According to r2SCAN+rVV10, MgYLa2O5Cl [P2_1/c] has a cell volume (Z = 4) of 620.8 Å³.